DFT results

crystal	space group	theory	result
triclinic Tl2W2O7	P-1	DFT (r2SCAN)	unit cell volume 369.2 Å³; number of formula units Z 2
C10H15N3O8	P1	PET-OMat-S+D3(BJ) (machine-learned potential)	unit cell volume (Z = 1) 311.8 Å³; volume per atom 8.661 Å³